Calculated properties

Formula & Symmetry & System & Functional & Remark & Result \\
\hline
ScGe on Ge(111) & - & - & r2SCAN & - & interfacial energy per unit area (γ_int) 0.89 J m-2 \\
Ti5W3In2 & P4/mmm & - & r2SCAN & - & calculated band-gap energy 0.00 eV \\
2H-Y₂Ni₇ & - & - & r2SCAN & - & Y 4d partial density of states at the Fermi level per eV per Y atom 0.38; Ni 3d partial density of states at the Fermi level per eV per Ni atom 0.79 \\
MgSnAsP & I2₁2₁2₁ & - & r2SCAN+SOC & - & intrinsic a-axis thermopower at 900 K -438 μV K⁻¹; Seebeck coefficient along b at zero doping and T = 900 K -450 μV K⁻¹; intrinsic Seebeck coefficient along the c axis at 900 K -400 μV K⁻¹ \\
YAlO₃ perovskite & - & Mn at the Y position & r2SCAN with HSE06 band edges & - & charge-state transition level (-1/-2) referenced to the VBM 7.13 eV; charge-state transition level (-1/-2) under the CBM 0.23 eV \\
MnH₂F₆ & C2/c & - & r2SCAN+U+rVV10 & - & formation energy -2.06 eV/atom \\
P42/mnm MgF2(110) on Fm-3m TaC(100) & - & - & r2SCAN+rVV10 & this method missed its lab check & static relative permittivity of the film normal to the interface 5.39 \\
(001)-oriented Fe₃N₂ surface & Pbcm & FeN termination above Fe & r2SCAN & - & work function Φ 3.95 eV \\